Formula  Space group  Method  Result  expt.
tetragonal Cu2ZnCl4  I-42m  r2SCAN meta-GGA  crystallographic density Dx 3.67 g/cm³; decomposition energy (negative if stable) 27 meV per atom; cohesive energy (E_coh) 2.98 eV atom⁻¹  -
Cs2Pb2Si4O11  P-1  r2SCAN meta-GGA  crystallographic density Dx 4.76 g/cm³; cohesive energy (E_coh) 5.53 eV atom⁻¹  -
monoclinic potassium orthomolybdate  C2/m  r2SCAN meta-GGA  crystallographic density Dx 3.12 g/cm³; decomposition energy (negative if stable) -135 meV per atom; cohesive energy (E_coh) 4.95 eV atom⁻¹  density 3.105 g/cm³ (monoclinic, X-ray powder diffraction)
rhombohedral LiCu3Se3  R-3m  r2SCAN+rVV10  crystallographic density Dx 5.75 g/cm³; decomposition energy (negative if stable) 14 meV per atom; cohesive energy (E_coh) 3.59 eV atom⁻¹; density of states at the Fermi energy 0.42 per eV per atom  -
rhombohedral VSbO3  R-3  r2SCAN meta-GGA  crystallographic density Dx 4.70 g/cm³; decomposition energy (negative if stable) 21 meV per atom; cohesive energy (E_coh) 5.18 eV atom⁻¹  -
monoclinic Ra2FeO4  C2/m  r2SCAN meta-GGA  crystallographic density Dx 7.36 g/cm³; decomposition energy (negative if stable) 41 meV per atom; cohesive energy (E_coh) 5.01 eV atom⁻¹  -
tetragonal KNiO2  I-42d  r2SCAN+U  crystallographic density Dx 3.63 g/cm³  -
cubic U2RhBi2  Pn-3m  r2SCAN+D4  crystallographic density Dx 11.55 g/cm³; decomposition energy (negative if stable) 40 meV per atom; density of states at the Fermi energy 0.55 per eV per atom  -
hexagonal LaAuSn  P63mc  r2SCAN meta-GGA  crystallographic density Dx 9.54 g/cm³; cohesive energy (E_coh) 4.49 eV atom⁻¹; density of states at the Fermi energy 0.11 per eV per atom  -
Ruddlesden-Popper SrGd2Al2O7  -  r2SCAN meta-GGA  crystallographic density Dx 6.96 g/cm³; decomposition energy (negative if stable) -16 meV per atom; cohesive energy (E_coh) 6.59 eV atom⁻¹  -
high-temperature lanthanum orthoborate  -  r2SCAN meta-GGA  crystallographic density Dx 5.11 g/cm³; decomposition energy (negative if stable) 16 meV per atom; cohesive energy (E_coh) 7.03 eV atom⁻¹  density 5.06 g/cm³ (high-temperature monoclinic, directly measured density)
trigonal thallium monoselenide  P-3m1  r2SCAN meta-GGA  crystallographic density Dx 8.54 g/cm³; cohesive energy (E_coh) 2.64 eV atom⁻¹; density of states at the Fermi energy 0.465 per eV per atom  TlSe (tetragonal, I4/mcm): density 8.15 g/cm³